[r2SCAN] crystalline Mo3WC4 on amorphous HfO2 (remark: a learned potential made the glass): vacuum work function of the electrode cleaved from the insulator = 4.149 eV, unrelaxed work of adhesion = 1.374 J m⁻²
[r2SCAN] Al3Ti on an amorphous ZrO2 substrate (remark: a learned potential made the glass): vacuum work function of the electrode cleaved from the insulator = 4.13 eV, unrelaxed work of adhesion = 2.13 J m⁻²
[r2SCAN] crystalline Ti on an amorphous HfO2 substrate, with 7 O/nm² at the interface (remark: a learned potential made the glass): vacuum work function of the electrode cleaved from the insulator = 4.371 eV, unrelaxed work of adhesion = 3.892 J m⁻²
[r2SCAN] crystalline Al on an amorphous HfO2 substrate, with 2 O/nm² at the interface (remark: a learned potential made the glass): vacuum work function of the electrode cleaved from the insulator = 4.395 eV, unrelaxed work of adhesion = 2.860 J m⁻²
[r2SCAN] crystalline Ti3AlN4 on amorphous ZrO2 with 2 O/nm² between them (remark: a learned potential made the glass): vacuum work function of the electrode cleaved from the insulator = 4.523 eV, unrelaxed work of adhesion = 3.870 J m⁻²
[r2SCAN] largely disordered BeMo on an amorphous ZrO2 substrate, with 2 O/nm² at the interface (remark: a learned potential made the glass): vacuum work function of the electrode cleaved from the insulator = 4.391 eV, unrelaxed work of adhesion = 2.800 J m⁻²
[r2SCAN] Zn3Ni on an amorphous HfO2 substrate (remark: a learned potential made the glass): vacuum work function of the electrode cleaved from the insulator = 4.108 eV, unrelaxed work of adhesion = 1.029 J m⁻²
[r2SCAN] crystalline Nb3Be on an amorphous ZrO2 substrate, with 7 O/nm² at the interface (remark: a learned potential made the glass): vacuum work function of the electrode cleaved from the insulator = 4.316 eV, unrelaxed work of adhesion = 3.418 J m⁻²